DFT results

We ran HSE06 hybrid DFT on ordered SnSi1.5Ge0.5C2 [R3m] (external pressure of 6 GPa) and found that its atomic volume is 13.8 A^3/atom.
We ran r2SCAN meta-GGA on VScSb [Pnma] and found that its enthalpy of formation is -0.64 eV/atom.
We ran r2SCAN+U+rVV10 on Pa6MnCl15 [Fmm2] and found that its depth of the opposite-spin VBM below the overall VBM is 0.27 eV and its conduction band edge splitting ΔEc between spin channels is 0.24 eV.
When Al2SrP2 [P63/mmc] is calculated with HSE06 hybrid DFT, the theoretical lowest direct bandgap is 2.015 eV and the median energy of optical transitions is 4.629 eV.
When Co3OF5 [P-1] is calculated with r2SCAN+U, the second-order elastic constant C24 is -32.0 GPa, the second-order elastic constant C25 is -10.9 GPa, the second-order elastic constant C26 is -27.2 GPa, the second-order elastic constant C34 is -1.9 GPa, the second-order elastic constant C35 is -3.7 GPa and the second-order elastic constant C36 is 16.6 GPa.
We ran r2SCAN+rVV10 on the (100) surface of CsP7 [Pbcm] (ending in P over 2 P, from the bulk band edges) and found that its surface electron affinity (EA) is 2.89 eV.
When amorphous Al–Hf–Si–O (29 at.% Al, 5.7 at.% Hf, 3.4 at.% Si and 61.8 at.% O) is calculated with r2SCAN with HSE06's shift (remark: a learned potential made the glass), the theoretical optical band gap (Tauc) is 5.922 eV and the n(633 nm) is 1.741.
We ran r2SCAN meta-GGA on the 119Sn nuclear gamma resonance (NGR) spectrum of Sn2Co3CuS8 [Imm2] and found that its δIS (Sn, rel. to CaSnO3 or SnO2) is 1.40 mm/s, its Sn Mössbauer ΔEQ is 0.33 mm/s, its Vzz(Sn) is -3.86 ×10²¹ V/m² and its EFG asymmetry parameter η at the Sn site is 0.47.